| formula | symmetry | method | unit-cell volume (hexagonal axes) [Å³] | number of formula units Z | volume per atom [Å³] |
|---|---|---|---|---|---|
| Mg₄Se₃Te | R3m | PET-OMat-S (machine-learned potential) | 689.9 | 3 | 28.74 |